Computed values

We ran vdW-DF on trigonal ScGe2SbTe5 (P3m1, No. 156) and found that its cell volume (Z = 1) is 293.1 Å³.
When hexagonal SbB2As3 (P-6m2, No. 187) is calculated with PBE+D3(BJ), the unit cell volume is 249.1 Å³ and the number of atoms in the cell is 12.
When triclinic WCuNO6 (P-1, No. 2) is calculated with r2SCAN+rVV10, the unit cell volume (72 atoms) is 843.8 Å³ and the volume per atom is 11.72 Å³.
We ran PET-OMat-S (machine-learned potential) on rhombohedral CuAgLi4Sb2 (R3m, No. 160) and found that its unit cell volume (hexagonal axes) is 411.8 Å³, its number of formula units Z is 3 and its volume per atom is 17.16 Å³.